Simulation summary

SrZrPd2Sb2 [P-3m1] was studied in r2SCAN meta-GGA, where its reflectance (450 nm) equals 40 %, its reflectance (550 nm) equals 41 %, its reflectance (633 nm) equals 47 % and its reflectance (650 nm) equals 46 %.

Y on the Zr site complexed with Y on the Zr site in monoclinic zirconia was studied in HSE06 hybrid DFT (remark: the host may rearrange around Y_Zr–Y_Zr(+2)), where its net spin moment (charge +2) equals 2 μB.

Within r2SCAN+rVV10, Ga2InSb3 [Cc] is found to have a shear modulus of 30 GPa and a Young's modulus of 75 GPa.

Hf6RhTe2 [P-62m] was studied in r2SCAN meta-GGA, where its states at the Fermi level equals 0.50 per eV per atom.

Within the learned potential PET-OMATPES, at its own relaxed structure and not DFT's, Ta3Co4B7 [Cmcm] is found to have a volume in a learned potential, at its own relaxed structure of 9.31 Å³ per atom, a formation energy in a learned potential, at its own relaxed structures of -0.498 eV per atom and an energy above rivals in a learned potential, at its own relaxed structures of 93 meV per atom.

Within r2SCAN with HSE06 band edges, N on the O site in Y4Si2O7S3 [I41/amd] (crystallographic site 8e, x/a = 0, y/b = 0.25, z/c = 0.15) (remark: further charges may be stable) is found to have an emission width at 300 K (electron capture at charge 0) of 0.54 eV.

Within MACE-MPA-0 (machine-learned potential), PtCuBa2Ge6 [Amm2] is found to have a lowest optical phonon at the zone centre (negative if imaginary) of 67.07 cm⁻¹.

Within r2SCAN+rVV10, Cu3Ho2RbS5 [Cmcm] is found to have a bulk modulus of 65 GPa.

Within r2SCAN meta-GGA, Ag3Pd2La [P6/mmm] is found to have a resistivity times mean free path along worst axis of 29.8 ×10⁻¹⁶ Ω m².

Within r2SCAN+U, PuBa2O5 [C2/c] is found to have a calculated least direct gap of 1.37 eV and a calculated band gap with spin-orbit coupling of 1.25 eV.

HgCr2Se4 [Fd-3m] was studied in r2SCAN0, where its Debye temperature equals 259 K. As measured, it has a Debye temperature of 540 K (spinel, high temperature range).

Within r2SCAN+rVV10, C16H14N2O4 [P-1] is found to have a field gradient Vzz (N) of -7.91 ×10²¹ V/m², a field gradient's asymmetry (N) of 0.25, a quadrupole coupling size (N) of 3.91 MHz and a highest NQR line (N) of 3.17 MHz.